GaN(000-1) with a CaGe overlayer was studied in r²SCAN, where its specific interfacial energy equals 1.41 J/m2.

AlN(000-1) with an OsO2 overlayer was studied in r²SCAN, where its specific interfacial energy equals -3.59 J/m2.

Within r²SCAN, 6H-SiC(000-1) with a NbNi3 overlayer is found to have a specific interfacial energy of 1.60 J/m2.

NiSi2 on Si(111), with segregated In was studied in r²SCAN, where its specific interfacial energy equals 0.65 J/m2.

Within r²SCAN, 4H-SiC(0001) with an ErSb overlayer is found to have a specific interfacial energy of 1.71 J/m2.

Within r²SCAN, GaN(10-10) with an YIn overlayer is found to have a specific interfacial energy of -0.29 J/m2.

Within r²SCAN, InAlAs2(001) with a V2Ga5 overlayer is found to have a specific interfacial energy of 0.91 J/m2.

β-Ga2O3(001) with a MgPd overlayer was studied in r²SCAN, where its specific interfacial energy equals -1.48 J/m2.